Calculated properties

MACE-MPA-0 (machine-learned potential) run on In₅P₂Bi₃ (I-4m2) finished: cell volume (20 atoms) = 682.6 Å³, volume per atom = 34.13 Å³
PBEsol run on SnGe (P6₃/mmc) (remark: doubtful: it relaxed to a cell whose proportions differ from the given one's by over 8%) finished: cell volume = 93.52 Å³, number of formula units Z = 2, volume per atom = 23.38 Å³
r²SCAN+rVV10 run on Bi₃TlTe₂I₆ (R-3m) finished: cell volume (hexagonal axes) = 1538 Å³, number of atoms in the cell = 36
r²SCAN run on Si₃CO₄ (C2/c) finished: cell volume (64 atoms) = 869.1 Å³
PBEsol run on Ca3Au2AgIn3 (P-62m) finished: cell volume (Z = 1) = 207.1 Å³
PBEsol run on Zn₃Mo (Pmm2) finished: cell volume (Z = 1) = 57.05 Å³
PBEsol run on CuHf₃ (P4/mmm) finished: cell volume (Z = 1) = 75.44 Å³
PBE run on GaIn₃N₂As₂ (Cmm2) finished: cell volume = 330.7 Å³, number of atoms in the cell = 16